Calculated properties

Within r2SCAN+rVV10, monoclinic Ba$_{2}$N$_{2}$Se [C2/c, No. 15] is found to have an average Bader charge of Ba of 1.42 e, an average Bader charge of N of -0.70 e and an average Bader charge of Se of -1.43 e.
Within DFT (r2SCAN), hexagonal Fe$_{3}$MnSc$_{2}$ [P6$_{3}$/mmc, No. 194] is found to have an average Bader charge of Sc of 1.43 e, an average Bader charge of Mn of -0.38 e and an average Bader charge of Fe of -0.83 e.
La6Au2CN [P21/c] was studied in DFT (r2SCAN), where its average Bader charge of La equals 1.36 e, its average Bader charge of Au equals -2.14 e, its average Bader charge of C equals -2.03 e and its average Bader charge of N equals -1.83 e.
orthorhombic UPbS$_{3}$ [Pnma, No. 62] was studied in r2SCAN+rVV10, where its average Bader charge of Pb equals 1.07 e, its average Bader charge of U equals 2.10 e and its average Bader charge of S equals -1.06 e.
Within r2SCAN+rVV10, triclinic C$_{11}$H$_{15}$N$_{3}$OS [P$\bar{1}$, No. 2] is found to have an average Bader charge of C of 0.37 e, an average Bader charge of H of 0.06 e, an average Bader charge of O of -1.24 e, an average Bader charge of N of -1.30 e and an average Bader charge of S of 0.16 e.
tetragonal GaPd$_{2}$LaSi [P4/nmm, No. 129] was studied in DFT (r2SCAN), where its average Bader charge of La equals 1.61 e, its average Bader charge of Pd equals -0.96 e, its average Bader charge of Ga equals 0.12 e and its average Bader charge of Si equals 0.19 e.
monoclinic CeLaRb$_{2}$Te$_{4}$ [P2/m, No. 10] was studied in r2SCAN+rVV10, where its average Bader charge of Rb equals 0.78 e, its average Bader charge of La equals 1.77 e, its average Bader charge of Ce equals 1.73 e and its average Bader charge of Te equals -1.26 e.
Sc12FeIn3 [Cmmm] was studied in DFT (r2SCAN), where its average Bader charge of Fe equals -2.68 e and its average Bader charge of In equals -2.40 e.
Within r2SCAN+rVV10, CsRb5Cl6 [C2/m] is found to have an average Bader charge of Cs of 0.84 e, an average Bader charge of Rb of 0.85 e and an average Bader charge of Cl of -0.85 e.
BaIn2P2 [P63/mmc] was studied in r2SCAN+rVV10, where its average Bader charge of Ba equals 1.31 e, its average Bader charge of In equals 0.63 e and its average Bader charge of P equals -1.29 e.
orthorhombic Ni$_{2}$GeSe$_{3}$ [Imm2, No. 44] was studied in DFT (r2SCAN), where its average Bader charge of Ni equals 0.36 e, its average Bader charge of Ge equals 0.77 e and its average Bader charge of Se equals -0.49 e.
monoclinic VSbO$_{2}$ [C2/m, No. 12] was studied in r2SCAN+U, where its average Bader charge of V equals 1.88 e, its average Bader charge of Sb equals 0.75 e and its average Bader charge of O equals -1.31 e.